DFT results

ML SnSe2/Ti2CCl2
functional: r²SCAN+rVV10
unrelaxed work of separation W_sep: 0.234 J m-2
out-of-plane spacing between the 2D layer and the electrode: 3.42 Å
work function Φ of the contact: 4.63 eV
ΔE_vac on adding the sheet: 0.627 eV

ML phosphorene/Cu(111)
functional: r²SCAN+rVV10
unrelaxed work of separation W_sep: 1.458 J m-2
out-of-plane spacing between the 2D layer and the electrode: 2.169 Å
work function Φ of the contact: 4.952 eV
ΔE_vac on adding the sheet: -0.317 eV

ML GeSe/Ti(10-10)
functional: r²SCAN+rVV10
remark: the sheet didn't stay whole
unrelaxed work of separation W_sep: 4.67 J m-2
out-of-plane spacing between the 2D layer and the electrode: 1.46 Å
work function Φ of the contact: 3.93 eV
ΔE_vac on adding the sheet: 0.678 eV

ML MoSSe (Se side down)/Y(0001)
functional: r²SCAN+rVV10
unrelaxed work of separation W_sep: 1.622 J m-2
out-of-plane spacing between the 2D layer and the electrode: 2.46 Å
work function Φ of the contact: 3.330 eV
ΔE_vac on adding the sheet: 1.670 eV

ML MoSSe (Se side down)/Tl(0001)
functional: r²SCAN+rVV10
unrelaxed work of separation W_sep: 0.462 J m-2
out-of-plane spacing between the 2D layer and the electrode: 3.19 Å
work function Φ of the contact: 3.56 eV
ΔE_vac on adding the sheet: 1.27 eV

monolayer WSSe (S side down) on NbSe2
functional: r²SCAN+rVV10
unrelaxed work of separation W_sep: 0.303 J m-2
out-of-plane spacing between the 2D layer and the electrode: 3.34 Å
work function Φ of the contact: 5.754 eV
ΔE_vac on adding the sheet: -0.971 eV

ML MoTe2/TiSe2
functional: r²SCAN+rVV10
unrelaxed work of separation W_sep: 0.331 J m-2
out-of-plane spacing between the 2D layer and the electrode: 3.396 Å
work function Φ of the contact: 5.521 eV
ΔE_vac on adding the sheet: -0.444 eV

monolayer PbI2 on RuAl(110)
functional: r²SCAN+rVV10
remark: the sheet didn't stay whole
unrelaxed work of separation W_sep: 1.069 J m-2
out-of-plane spacing between the 2D layer and the electrode: 2.629 Å
work function Φ of the contact: 4.816 eV
ΔE_vac on adding the sheet: -0.260 eV

ML WSe2/IrTe2
functional: r²SCAN+rVV10
unrelaxed work of separation W_sep: 0.330 J m-2
out-of-plane spacing between the 2D layer and the electrode: 3.429 Å
work function Φ of the contact: 5.086 eV
ΔE_vac on adding the sheet: -0.381 eV

ML TiS3/Pt(111)
functional: r²SCAN+rVV10
unrelaxed work of separation W_sep: 1.418 J m-2
out-of-plane spacing between the 2D layer and the electrode: 2.295 Å
work function Φ of the contact: 5.800 eV
ΔE_vac on adding the sheet: -0.858 eV

ML MoS2/Rh(111)
functional: r²SCAN+rVV10
unrelaxed work of separation W_sep: 1.53 J m-2
out-of-plane spacing between the 2D layer and the electrode: 2.22 Å
work function Φ of the contact: 5.27 eV
ΔE_vac on adding the sheet: -0.238 eV

ML MoSSe (S side down)/VS2
functional: r²SCAN+rVV10
unrelaxed work of separation W_sep: 0.343 J m-2
out-of-plane spacing between the 2D layer and the electrode: 3.13 Å
work function Φ of the contact: 5.69 eV
ΔE_vac on adding the sheet: -0.881 eV